At the a hydrogen-like model (on r2SCAN's band mass) level, the phosphorus interstitial in CdO (space group No. 225) (remark: a hydrogen-like estimate) shows a defect's deepest level, from the nearer band edge of 0.17 eV.